Simulation summary

| Crystal | Symmetry | Functional | Result |
|---|---|---|---|
| rhombohedral Y8Si3SeS4 | R-3m | r2SCAN meta-GGA | nearest-neighbour Y–S distance 2.82 Å; nearest-neighbour Y–Si distance 2.82 Å; nearest-neighbour Y–Se distance 2.89 Å |
| hexagonal Y6In2Ga | P-62m | r2SCAN meta-GGA | nearest-neighbour Y–Ga distance 2.95 Å; nearest-neighbour Y–In distance 3.25 Å |
| tetragonal HfNi4B4 | P42/nmc | r2SCAN meta-GGA | d_NN(B–B) 1.72 Å; nearest-neighbour Ni–B distance 2.05 Å; nearest-neighbour Hf–Ni distance 2.80 Å |
| rhombohedral Ag2NiO2 | R-3m | r²SCAN+U | nearest-neighbour Ni–O distance 2.02 Å; nearest-neighbour Ag–O distance 2.42 Å |
| orthorhombic AgCuRhO4 | Imma | r²SCAN+U | nearest-neighbour Cu–O distance 1.94 Å; nearest-neighbour Rh–O distance 1.97 Å; nearest-neighbour Ag–O distance 2.18 Å |
| monoclinic Hg2Mn3O8 | C2/m | r²SCAN+U | nearest-neighbour Mn–O distance 1.86 Å; nearest-neighbour Hg–O distance 2.22 Å |
| C4H5N9Zn | P21/c | r²SCAN+rVV10 | nearest-neighbour N–H distance 1.02 Å; nearest-neighbour C–H distance 1.09 Å; d_NN(N–N) 1.29 Å; nearest-neighbour C–N distance 1.33 Å; nearest-neighbour Zn–N distance 1.98 Å |
| monoclinic Ba3SrZn | P21/m | r2SCAN meta-GGA | d_NN(Zn–Zn) 2.49 Å; nearest-neighbour Ba–Zn distance 3.45 Å; nearest-neighbour Ba–Sr distance 4.22 Å |
| monoclinic Cu8Zn2Ga | C2/m | r2SCAN meta-GGA | nearest-neighbour Cu–Zn distance 2.51 Å; d_NN(Cu–Cu) 2.52 Å; nearest-neighbour Cu–Ga distance 2.55 Å |
| monoclinic MnRh4Zn5 | C2/m | r2SCAN meta-GGA | nearest-neighbour Rh–Zn distance 2.52 Å; nearest-neighbour Mn–Zn distance 2.59 Å |
| tetragonal Rh4Zn3Ga | I4/mmm | r2SCAN meta-GGA | nearest-neighbour Rh–Ga distance 2.58 Å; nearest-neighbour Rh–Zn distance 2.58 Å |
| monoclinic aluminum chloride | C2/m | r²SCAN+rVV10 | nearest-neighbour Al–Cl distance 2.32 Å |